DFT results

Calculations on TmCu2Si2 in I4/mmm, #139 with DFT (r2SCAN) yield a states at the Fermi level of 0.21 per eV per atom.